Computed values

NiReO4 in P2/c by DFT-r2SCAN => net moment per formula unit 1.00 μB
rhombohedral CaPtO₃ in R-3, #148 by DFT-r2SCAN => net magnetic moment 0.00 μB per formula unit
3R-MoS₂ by HSE06+D3 => magnetic moment 0.00 μB per formula unit
TiZr2V in F-43m by OFR2 (remark: doubtful; another spin order may be lower) => net moment 0.67 μB/formula unit